Simulation summary

Q: What does r²SCAN give for Sr2Pt4Al3 (Cmce)?
A: The absorption cross section per unit volume of a small sphere in water from 400 to 700 nm is 22 μm²/μm³ and the absorption cross section per unit volume of a small sphere in water from 700 to 1350 nm is 5.2 μm²/μm³.

Task: estimate the r²SCAN+rVV10 result for La2RbBr7 (Cmmm, no. 65).
Answer: mean atoms-in-molecules (AIM) charge on Rb 0.91 e, mean atoms-in-molecules (AIM) charge on La 2.02 e and mean atoms-in-molecules (AIM) charge on Br -0.71 e

Task: estimate the r²SCAN result for YSF (Pnma, no. 62).
Answer: avg. Bader vol. (Y) 13.5 Å³, avg. Bader vol. (S) 33.7 Å³ and avg. Bader vol. (F) 14.3 Å³

Task: estimate the r²SCAN result for U3BaK4O12 (Im-3m, no. 229).
Answer: theoretical energy band gap 2.24 eV

Q: What does r²SCAN give for RhNi15Ge4 (P4/mmm, no. 123)?
A: The electric field gradient Vzz at Rh is -1.48 ×10²¹ V/m² and the ηQ(Rh) is 0.00.

Q: What does r²SCAN give for Ti3PbO7 (P21/m, no. 11) (absolute temperature 300 K)?
A: The median vg of heat-carrying phonons along the direction of lowest κ is 1.6 km s⁻¹ and the median phonon lifetime (heat-carrying modes, minimum-κ direction) is 11 ps.

Q: What does r²SCAN give for Ag2BiAsS4 (Imma)?
A: The elastic stiffness constant C44 is 23.6 GPa, the elastic stiffness constant C55 is 22.4 GPa and the elastic stiffness constant C66 is 21.2 GPa.

Task: estimate the r²SCAN result for Fe2Co13 (P-1).
Answer: d ln M/d ln V 0.44 and modulus of hydrostatic compression 206 GPa